CoWTeO6 (P21212) was studied in r²SCAN+U+rVV10, where its elastic constant (C44) equals 17.1 GPa, its elastic constant (C55) equals 22.7 GPa and its elastic constant (C66) equals 52.1 GPa.
Within DFT-r2SCAN, Mo2V2Ti (Cmcm, No. 63) is found to have an elastic constant (C55) of 85.6 GPa and an elastic constant (C66) of 36.7 GPa.
Within DFT-r2SCAN, Ga5PtY (P4/mmm, No. 123) is found to have an elastic constant (C11) of 173 GPa, an elastic constant (C12) of 37.6 GPa, an elastic constant (C13) of 62.9 GPa, an elastic constant (C33) of 166 GPa, an elastic constant (C44) of 35.1 GPa and an elastic constant (C66) of 35.3 GPa.
Ga7Rb (R-3m, No. 166) was studied in DFT-r2SCAN, where its elastic constant (C11) equals 77.1 GPa, its elastic constant (C12) equals 47.6 GPa, its elastic constant (C13) equals 17.6 GPa, its elastic constant (C33) equals 91.2 GPa, its elastic constant (C44) equals 26.1 GPa and its elastic constant (C14) equals -2.5 GPa.
Ta2As (Pnnm, No. 58) was studied in DFT-r2SCAN, where its elastic constant (C11) equals 348 GPa, its elastic constant (C12) equals 131 GPa, its elastic constant (C13) equals 141 GPa, its elastic constant (C22) equals 344 GPa, its elastic constant (C23) equals 173 GPa and its elastic constant (C33) equals 303 GPa.
Zn3Ti2Zr3 (Immm, No. 71) was studied in DFT-r2SCAN, where its elastic constant (C44) equals 19.7 GPa, its elastic constant (C55) equals 69.6 GPa and its elastic constant (C66) equals 70.1 GPa.
Within r²SCAN+rVV10, C12H10Cl2Cu2N2 (P21/c, No. 14) is found to have an elastic constant (C11) of 29.2 GPa, an elastic constant (C12) of 11.1 GPa, an elastic constant (C13) of 11.4 GPa, an elastic constant (C22) of 51.4 GPa, an elastic constant (C23) of 12.8 GPa and an elastic constant (C33) of 25.1 GPa.
Within DFT-r2SCAN, RuBiO4 (C2/c, No. 15) is found to have an elastic constant (C11) of 272 GPa, an elastic constant (C12) of 68.5 GPa, an elastic constant (C13) of 57.9 GPa, an elastic constant (C22) of 194 GPa, an elastic constant (C23) of 86.5 GPa and an elastic constant (C33) of 156 GPa.